Calculated properties

1. MgZn2Te3 (Imm2), (010) surface: r²SCAN surface ionisation energy 5.77 eV
2. PuRb₂O₂Cl₄(100) surface (No. 12), top layer Rb, then O, from the bulk band edges: HSE06 surface ionisation energy 7.19 eV
3. SnGeSb4Se8, sheet: GGA-PBEsol (remark: doubtful) ionisation energy 5.53 eV
4. ScH2Br (Pca21), (010) surface: r²SCAN surface ionisation energy 5.81 eV
5. BiAgS₂(101̄4) surface (No. 166), top layer BiAgS2, then BiAgS2, from the bulk band edges: r²SCAN surface ionisation energy 4.48 eV
6. ordered CdTe₀.₅S₀.₅(112) surface (No. 115): r2SCAN+rVV10 surface ionisation energy 5.76 eV
7. Pt₂ZrSe₄Te₂ (No. 8), free-standing 2D crystal, 1 layer: r2SCAN+rVV10+SOC (remark: doubtful) surface ionisation energy 4.91 eV
8. AlMg₂CuS₄(110) surface (No. 31): r²SCAN surface ionisation energy 5.39 eV
9. Pb3(AsO4)2 (R-3m), (10-14) surface, ending in O over 2 O, As and Pb, from the bulk band edges: r²SCAN surface ionisation energy 7.33 eV
10. C₈H₁₂MgN₂O₈(010) surface (No. 14), top layer O (out of CO), then O, half a layer of H, C (out of CO), 2 C, 2 H, CH₃ON, MgO₂, CH₃ON, 2 H, 2 C, CO, O, 2 H, O, CO and 2 C, from the bulk band edges: r2SCAN+rVV10 surface ionisation energy 8.22 eV
11. ordered Hg₀.₅Cd₀.₂₅Zn₀.₂₅S(102) surface (No. 121), top layer S, then Hg₂CdZnS₂, from the bulk band edges: HSE06 surface ionisation energy 6.30 eV
12. triclinic SmBO₃(001) surface, top layer 2 O, then Sm, from the bulk band edges: HSE06 (remark: 4f levels left out) surface ionisation energy 7.29 eV
13. Ni₄BaO₈(011̄2) surface (No. 166), top layer 2 O, then BaNi₂, from the bulk band edges: r²SCAN surface ionisation energy 4.31 eV
14. YSeF(112̄0) surface (No. 194), 3.9 Å film: GGA-PBEsol surface ionisation energy 6.42 eV
15. BeLi₂F₄(010) surface (No. 63): r²SCAN surface ionisation energy 9.84 eV
16. Ni₂SrF₆(101̄0) surface (No. 162), top layer SrF₂, then Ni, from the bulk band edges: HSE06 surface ionisation energy 6.84 eV
17. C₁₄H₉CuNO₅(101̄) surface (No. 4), top layer CuO₂H₂, then C₂H, from the bulk band edges: HSE06 surface ionisation energy 7.00 eV
18. Si₁₅O₈N₁₄(010) surface (No. 7): r²SCAN surface ionisation energy 6.71 eV
19. Nb₂Se₉(101̄) surface (No. 2), top layer Se, then Se and Se, from the bulk band edges: HSE06 surface ionisation energy 5.21 eV
20. RhSrTeO₆(101̄0) surface (No. 163), top layer Te (out of RhTe), then half a layer of O, half a layer of O, Rh (out of RhTe) and Sr₂O₄, from the bulk band edges: HSE06 surface ionisation energy 7.20 eV
21. ordered In₀.₂Al₀.₈As₀.₄Sb₀.₆(010) surface (No. 8), 6.4 Å film: HSE06 surface ionisation energy 5.42 eV
22. SrCrF6 (C2/m), (010) surface, ending in 2 F over SrCrF2, from the bulk band edges: HSE06 surface ionisation energy 9.71 eV
23. AlVO4 (P-1), (01-1) surface, ending in O over 2 O, from the bulk band edges: r²SCAN surface ionisation energy 7.75 eV
24. PdP2 (C2/c), (100) surface, ending in P over Pd, from the bulk band edges: HSE06 surface ionisation energy 5.60 eV
25. B₂O₃(010) surface (No. 44): r²SCAN surface ionisation energy 8.25 eV
26. Ga₃NPAs(010) surface (No. 44), 7.4 Å film: AM05 surface ionisation energy 4.56 eV
27. MgCdTe2 (Pmc21), (010) surface, ending in MgTe over CdTe, from the bulk band edges: r2SCAN+rVV10 surface ionisation energy 5.83 eV
28. GaAgS₂(010) surface (No. 33), top layer S, then AgGa, from the bulk band edges: r²SCAN surface ionisation energy 6.17 eV
29. TaLaO₄(111̄) surface (No. 15), top layer O, then La, from the bulk band edges: HSE06 surface ionisation energy 6.19 eV
30. ordered InP₀.₆Sb₀.₄(100) surface (No. 5), 19.4 Å film: r²SCAN surface ionisation energy 4.51 eV
31. NiSb₂F₁₂(001) surface (No. 2), top layer F, then F, F and Sb, from the bulk band edges: r2SCAN+U+rVV10 surface ionisation energy 10.75 eV
32. SnPtTe(110) surface (No. 198), top layer half a layer of Te, then Pt₂SnTe, from the bulk band edges: r²SCAN surface ionisation energy 5.00 eV